formula; space group; system; method; remark; result
Ga₃AsSb₂; P6₃mc, No. 186; -; DFT (LDA); -; average volume per atom 25.9 A^3/atom
Ta₄AlC₂; Cmcm, No. 63; -; DFT-r2SCAN; -; bulk modulus K 240 GPa
monoclinic arsenic telluride; -; As-site Ni, on the 4i (0.29, 0, 0.86) site; DFT-HSE06; -; zero-phonon line energy E_ZPL for capture of an electron by the defect with charge 0 0.56 eV
monoclinic ScNbO₄ (111̄)/monoclinic InTaO₄ (111̄), coincidence cell 3; -; -; r2SCAN+rVV10 with HSE06 band edges; -; "band offset VBM(ScNbO₄) − VBM(InTaO₄) 0.0154 eV; band offset CBM(ScNbO₄) − CBM(InTaO₄) -0.207 eV"
CaLaGa₃S₇; P2₁, No. 4; -; DFT-r2SCAN; -; "elastic stiffness C11 92.7 GPa; elastic stiffness C12 28.0 GPa; elastic stiffness C13 28.4 GPa; elastic stiffness C22 90.2 GPa; elastic stiffness C23 46.0 GPa; elastic stiffness C33 89.2 GPa"
KLiSrBr4; P21/m; -; r2SCAN+rVV10; -; "effective mass of holes in the b direction 0.46 m_0; hole effective mass at 5 degrees from the direction perpendicular to the bc plane 6.6 m_0; effective mass of holes at 5° to the c-axis 11 m_0"
RbSH; P21/m; electrons; r2SCAN + SOC; -; "thermopower at 900 K for a doping level of 1e+18 cm⁻³ -532 uV/K; thermopower at 900 K for a doping level of 1e+19 cm⁻³ -337 uV/K; thermopower at 900 K for a doping level of 1e+20 cm⁻³ -164 uV/K"
SrLiIn₂Sn; I4mm, No. 107; -; vdW-DF-cx; -; near-Fermi-level density of states (DOS, window half-width ≈ 0.4 eV) 0.226 states/eV per atom
Rb₂Pu₂HfS₆; C2/m, No. 12; -; r2SCAN+rVV10; -; "Hf–S nearest-neighbor distance 2.57 Å; Pu–S nearest-neighbor distance 2.78 Å; Rb–S nearest-neighbor distance 3.29 Å"
AgSnF₆; P1̄, No. 2; -; r2SCAN shifted to the HSE06 gap; -; "energy at which direct absorption first reaches 1 per micrometre 2.97 eV; calculated onset energy in excess of the band gap E_g 0.09 eV; energy at which direct absorption first reaches 10 per micrometre 3.00 eV; coefficient of direct absorption for 589 nm light 0.00 per μm; photovoltaic efficiency limit of a 0.5 μm film from direct optical transitions 3.4 %"
Ag₆ZnGa; P4/mmm, No. 123; -; DFT-HSE06; -; E_f -0.02 eV/atom
Cu₂CdSn₃S₈; R3̄m, No. 166; -; r2SCAN, from the elastic constants; -; "polycrystalline longitudinal sound velocity 4.39 km s⁻¹; transverse elastic wave velocity v_t of the polycrystalline material 2.35 km s⁻¹; Debye characteristic temperature from elastic data 263 K"
A-type lanthanum oxide; -; Sr–vacancy defect pair (Sr_La–V_La); DFT-HSE06; -; E_b for (Sr_La-V_La)⁻⁴ formed from Sr_La⁻¹ + V_La⁻³ (energy released on pairing) -0.32 eV
HfGa2Al; P4/mmm; (111) surface; DFT-r2SCAN; -; E_vac − E_F 4.30 eV
selenium dioxide (SeO₂); P2₁2₁2₁, No. 19; -; r2SCAN+D4; -; bulk modulus K 21 GPa
CaCdPb; P6̄2m, No. 189; hole transport; r2SCAN + SOC; The undoped crystal's own electrons and holes change the coefficient by 10 μV/K or more up to 10²⁰ per cm³ at 300 K, up to 10²¹ at 600 K and up to 10²¹ at 900 K, and the second set's often at heavier doping and lower temperature too. Those values, of which some even have their sign reversed, hang on the overlap, and on giving electrons and holes the same relaxation time. r2SCAN can close a real gap. HSE06 gives these bands no gap; "thermopower at 600 K for a doping level of 1e+18 cm⁻³ -49 uV/K; thermopower at 600 K for a doping level of 1e+19 cm⁻³ -49 uV/K; thermopower at 600 K for a doping level of 1e+20 cm⁻³ -51 uV/K; thermopower at 600 K for a doping level of 1e+21 cm⁻³ -14 uV/K"
(100) Zn₃AsTe₂ surface; Cmc2₁, No. 36; -; r2SCAN+rVV10; -; E_vac − E_F 5.65 eV
BaSrDyNbO₆; P1̄, No. 2; -; DFT-r2SCAN; -; "density of states effective mass for electrons 2.0 m_0; effective density of states for electrons at T = 300 K 7.1e+19 cm⁻³; energy separation to the next conduction band 0.01 eV"
TiAg₂In; P4mm, No. 99; -; DFT-HSE06; -; average volume per atom 18.4 A^3/atom
(110) TiFeRhAl surface; F4̄3m, No. 216; top layer TiFeRhAl, then TiFeRhAl; DFT-r2SCAN; -; calculated surface band gap 0.00 eV
AgCuS; Cmcm; electrons; r2SCAN + SOC; The undoped crystal's own electrons and holes change the coefficient by 10 μV/K or more up to 10¹⁹ per cm³ at 600 K and up to 10¹⁹ at 900 K, and the second set's often at heavier doping and lower temperature too. Those values hang on the gap, and on giving electrons and holes the same relaxation time. r2SCAN usually makes a gap too narrow. HSE06 gives these bands a gap of 1.04 eV; "thermopower at 900 K for a doping level of 1e+19 cm⁻³ -228 uV/K; thermopower at 900 K for a doping level of 1e+20 cm⁻³ -311 uV/K; thermopower at 900 K for a doping level of 1e+21 cm⁻³ -133 uV/K"
(111̄) CaIrO₄ surface; P2₁, No. 4; top layer a half layer of O, then O, O, O and Ca and, on the other side, top layer a half layer of O, then O, O and O; DFT-r2SCAN; -; "surface energy averaged over both terminations 0.82 J m-2; mean surface stress (f_xx + f_yy)/2 (tension positive) 0.9 N/m"
Cs2LaPuS4; P2/m; -; r2SCAN+rVV10 shifted to the HSE06 gap; -; "n(0) 2.14; ε_∞ 4.58; n at 589 nm 2.27; long-wavelength birefringence 0.134; refractive-index anisotropy at 589 nm 0.213; energy at which direct absorption first reaches 1 per micrometre 2.43 eV"
Tl₂HgSnBr₄; C2/m, No. 12; -; r2SCAN+rVV10; -; "electric field gradient V_zz at Tl 3.59 ×10²¹ V/m²; electric field gradient V_zz at Sn -3.25 ×10²¹ V/m²; asymmetry parameter η of the Sn EFG tensor 0.94"